Y4HfSi3O14 in R-3m; DFT (PBEsol); unit cell volume (hexagonal axes) 710.3 Å³; number of formula units Z 3
BaSr2TiSn2O9 in P3m1; rigid-ion Morse (force field); cell volume (Z = 1) 197.9 Å³; volume per atom 13.19 Å³